Calculated properties

FeVMoO7(010) surface in P-1 | r2SCAN+U | ΔE_H* (anion site) -0.56 eV